MgTa2O6 in P321, trigonal by r²SCAN -> mean phonon frequency ⟨ω⟩ for Mg atoms 346 cm⁻¹, mean phonon frequency ⟨ω⟩ for Ta atoms 178 cm⁻¹, mean phonon frequency ⟨ω⟩ for O atoms 471 cm⁻¹
Ca2Mg2As2O in I4/mmm, tetragonal by HSE -> computed minimum direct band gap 1.77 eV
θ-CuAl2, at a temperature of 600 K by r²SCAN (remark: metallic, and in good metals electrons carry most of the heat; by r2SCAN, their part is 130 W/(m K) at 300 K; the lattice part leaves out scattering by electrons, so may be too high) -> phonon thermal conductivity along the a axis 2.6 W/mK, lattice thermal conductivity κl in the b direction 2.6 W/mK, lattice thermal conductivity along the c axis 3.1 W/mK
SnGe4C in P3m1 by HSEsol -> minimum optical phonon frequency ω_min at the Γ point (imaginary modes negative) 48.55 cm⁻¹
Pd4Ag2Au5 in P-1 by r²SCAN -> principal EFG component Vzz at the Ag site 1.17 ×10²¹ V/m², EFG asymmetry parameter η at the Ag site 0.67
Fd-3m Ti2C(111) on P-3m1 BaMg2As2(0001) by r2SCAN+rVV10 -> shortest nearest-neighbour distance across the interface 2.56 Å, potential step due to the interface dipole 1.87 eV
V2MoCr in Imm2, orthorhombic by r2SCAN with spin–orbit coupling -> MAE density 0.077 MJ/m³, magnetic anisotropy ΔE 0.013 meV per magnetic atom
ordered CdS0.75Te0.25 in Cm, monoclinic, -1% [100] uniaxial strain by HSE -> minimum optical phonon frequency ω_min at the Γ point (imaginary modes negative) 34.27 cm⁻¹